crystal, space group, method, result
GaPS3Se, #14, r2SCAN+rVV10, cell volume V (Z = 4) 575.5 Å³; volume per atom 23.98 Å³
Cd2Ga3Zn3, #155, PET-OMAD-S (machine-learned potential), cell volume V (hexagonal axes) 421.5 Å³; number of formula units Z 3; volume per atom 17.56 Å³
Ba6SSe2Te3, #12, r2SCAN+rVV10, cell volume V (Z = 2) 932.4 Å³
PbPdZr, #194, r2SCANh, cell volume V 119.8 Å³; number of formula units Z 2
BaCaFe2O5, #123, r2SCAN, cell volume V (Z = 1) 113.5 Å³
Xe, #194, HSE06+D3, cell volume V (2 atoms) 144.3 Å³; volume per atom 72.14 Å³
CdIn2SnAs4, I-42m, r2SCAN, cell volume V 455.3 Å³; number of formula units Z 2
As2Co3O6, #55, r2SCAN+U, cell volume V (Z = 4) 700.9 Å³
24R-SiC, R3m, Tersoff (force field), cell volume V (hexagonal axes) 497.1 Å³; number of atoms in the cell 48; volume per atom 10.36 Å³
MgSn3, #221, PBE, cell volume V 104.8 Å³; number of atoms in the cell 4
face-centered cubic Cu, -, PBE, cell volume V (4 atoms) 48.25 Å³
FeSb2Ti5, #140, r2SCAN, cell volume V (Z = 4) 556.2 Å³
Pt4Se, P-421c, PBEsol, cell volume V (Z = 2) 158.3 Å³
Al2SeSi2Te, #10, r2SCAN+rVV10, cell volume V 304.5 Å³; number of formula units Z 2
Ba3ZnW2O9, C2, r2SCAN+U, cell volume V 407.1 Å³; number of atoms in the cell 30
Al2AuCuTa8, #89, PET-MAD-S 1.6 (machine-learned potential), cell volume V 203.8 Å³; number of atoms in the cell 12